Computed values

Formula, Space group, Functional, Result
Ru2CaP2, I4/mmm, DFT (PBEsol), c-axis resistivity–mean free path product 13.32 10⁻¹⁶ Ω m²
NbCrMg2O6, R3, r²SCAN+rVV10, formation energy from the elements -2.87 eV per atom